First-principles data

* AlVO4-type AlPO4 in P-1: r²SCAN calculated smallest valence-to-conduction band separation at the same k-point 6.68 eV
* Li3B5O8(OH)2 in P41212: r²SCAN distance to the convex hull 0.0 meV atom⁻¹, energy of cohesion 5.80 eV/atom, density 2.33 g/cc
* Li$_{6}$TeO$_{6}$ in #148, conduction-band electrons: HSE06 + SOC Seebeck coefficient at 300 K and a carrier concentration of 1e+18 cm⁻³ -424 μV K⁻¹, Seebeck coefficient at 300 K and a carrier concentration of 1e+19 cm⁻³ -232 μV K⁻¹, Seebeck coefficient at 300 K and a carrier concentration of 1e+20 cm⁻³ -79 μV K⁻¹
* CeRuSiH in #129, 99Ru Mössbauer spectroscopy: r²SCAN ruthenium isomer shift referenced to metallic ruthenium -0.26 mm/s, Mössbauer quadrupole coupling of ruthenium 0.70 mm/s, main component V$_{zz}$ of the EFG tensor at Ru 9.04 ×10²¹ V/m², η$_{Q}$(Ru) 0.01
* C$_{14}$H$_{16}$Cl$_{2}$GaNP$_{2}$S$_{2}$ in #2: r2SCAN+rVV10 main component V$_{zz}$ of the EFG tensor at N 5.88 ×10²¹ V/m², η$_{Q}$(N) 0.68, absolute value of the nuclear quadrupole coupling constant of nitrogen 2.91 MHz, highest zero-field quadrupole resonance frequency of the N nuclei 2.67 MHz, main component V$_{zz}$ of the EFG tensor at Ga 2.30 ×10²¹ V/m², η$_{Q}$(Ga) 0.97
* TlTaS$_{3}$ in #62, H interstitial, in the growth that favours it most: r2SCAN with HSE06 band edges formation energy at the VBM for charge state +1 -0.11 eV, formation energy at the VBM for charge state 0 0.98 eV, formation energy at the VBM for charge state -1 2.62 eV
* C$_{12}$H$_{10}$N$_{2}$NiO$_{4}$ in #15: r2SCAN+rVV10 shifted to the HSE06 gap long-wavelength limit of the optical refractive index n$_{∞}$ 1.65, high-frequency dielectric constant 2.73, real part of the complex refractive index at 589 nm 1.68, optical anisotropy Δn in the long-wavelength limit 0.111, birefringence at a wavelength of 589 nm 0.117, Abbe number V$_{d}$ 31
* ZrTa$_{2}$NbN$_{4}$ in #99: r²SCAN formation enthalpy -1.27 eV/atom
* Ag2B2SSe3 in C2: LDA formation enthalpy -0.13 eV/atom
* Sn$_{2}$SeS in #11: r2SCAN+rVV10 calculated VBM–CBM gap 0.78 eV
* Li$_{2}$CdPuCl$_{8}$ in #10: r2SCAN+U formation enthalpy -1.84 eV/atom
* PbF$_{2}$(110)/MnF$_{2}$(100) stack: r2SCAN+rVV10 work of separation W$_{sep}$ 0.554 J/m², closest atomic contact across the interface 2.07 Å, interfacial dipole shift -1.45 eV
* bilayer with BiOCl on top of PdS$_{2}$: r2SCAN+rVV10 with HSE06 band edges ΔE$_{c}$ (BiOCl relative to PdS$_{2}$) -0.707 eV
* La$_{12}$Fe$_{6}$In in #204: r²SCAN main component V$_{zz}$ of the EFG tensor at In 1.63 ×10²¹ V/m², η$_{Q}$(In) 0.26, absolute value of the nuclear quadrupole coupling constant of indium 30.5 MHz, highest zero-field quadrupole resonance frequency of the In nuclei 5.05 MHz
* Sc$_{2}$Zr$_{4}$Sn$_{3}$N$_{3}$ in #15: r²SCAN shortest Sc–N distance 2.25 Å, shortest Zr–N distance 2.26 Å, shortest Sc–Sn distance 3.06 Å
* InNbO$_{3}$ in #12: a calculation of effective masses (r2SCAN on HSE06's structure, without spin-orbit coupling) energy of the lowest opposite-spin conduction state above the conduction band minimum 0.00 eV, energy separation to the next conduction band at the CBM 0.31 eV, smallest energy separation to the next band among states near the valence band maximum 0.26 eV, lowest hole effective mass in any crystal direction 1.83 m0, largest principal effective mass of holes 3.28 m0, splitting between the spin-up and spin-down valence band maxima 0.00 eV